Compound, Space group, measured, Theory, Result
V2GaC, #160, V2GaC (P63/mmc): density 6.39 g/cm³ (theoretical density from lattice parameters), DFT-r2SCAN, shear modulus G 133 GPa; Young modulus 324 GPa; ν 0.21; density ρ 6.49 g/cm³; bulk modulus 189 GPa; universal anisotropy index (5G_V/G_R + K_V/K_R − 6) 0.12
PmTiSbO6, #149, -, DFT-r2SCAN, shear modulus G 68 GPa; Young modulus 178 GPa
La3Ag2Al, #123, -, DFT-r2SCAN, shear modulus G 20.3 GPa; Young modulus 54.0 GPa; ν 0.33; density ρ 6.58 g/cm³; bulk modulus 52.7 GPa; universal anisotropy index (5G_V/G_R + K_V/K_R − 6) 0.97
Cu2ZnSnSeS3, #1, -, DFT-r2SCAN, shear modulus G 31 GPa; Young modulus 81 GPa
K2Na2Sm4Nb2O13, #15, -, DFT-r2SCAN, shear modulus G 47.1 GPa; Young modulus 121 GPa; ν 0.28; density ρ 5.40 g/cm³; bulk modulus 89.9 GPa; universal anisotropy index (5G_V/G_R + K_V/K_R − 6) 0.46
VCu, #11, -, DFT-r2SCAN, shear modulus G 55 GPa
Sc4Mg3Zr, P4/mmm, -, DFT-r2SCAN, shear modulus G 31.0 GPa; Young modulus 78.4 GPa; ν 0.26; density ρ 3.02 g/cm³; bulk modulus 55.1 GPa; universal anisotropy index (5G_V/G_R + K_V/K_R − 6) 3.3
TiTaVCo3Sn2Bi, Cm, -, DFT-PBEsol, shear modulus G 70 GPa; Young modulus 184 GPa
Zr10MoBi5, #97, -, DFT-r2SCAN, shear modulus G 50 GPa; Young modulus 130 GPa
Ti3NbIr2, #65, -, DFT-r2SCAN, shear modulus G 96.4 GPa; Young modulus 251 GPa; ν 0.30; density ρ 11.2 g/cm³; bulk modulus 208 GPa; universal anisotropy index (5G_V/G_R + K_V/K_R − 6) 0.07
ZrCuGe, #129, -, DFT-r2SCAN, shear modulus G 83.6 GPa; Young modulus 210 GPa; ν 0.26; density ρ 7.73 g/cm³; bulk modulus 144 GPa; universal anisotropy index (5G_V/G_R + K_V/K_R − 6) 0.19
MgFe3C, #166, -, DFT-r2SCAN, shear modulus G 88.9 GPa; Young modulus 220 GPa; ν 0.24; density ρ 5.70 g/cm³; bulk modulus 139 GPa; universal anisotropy index (5G_V/G_R + K_V/K_R − 6) 0.21